DFT results

Task: estimate the PBEsol result for rhombohedral BeHgS2 [R3m].
Answer: cell volume (hexagonal axes) 231.3 Å³ and number of atoms in the cell 12